DFT results

MgCdZnP2 (P3m1) by r²SCAN+rVV10 -> atomic volume 19.6 A^3/atom
Mg5Ag4Zn (P4/mmm) by PET-OMat-S (machine-learned potential) -> atomic volume 18.4 A^3/atom
BeGa2Te2 (R-3m) by r²SCAN+rVV10 -> atomic volume 25.8 A^3/atom
Hf3S3Se2Te (P3m1), (0001) in-plane biaxial strain of +2.25% by rev-vdW-DF2 -> atomic volume 25.2 A^3/atom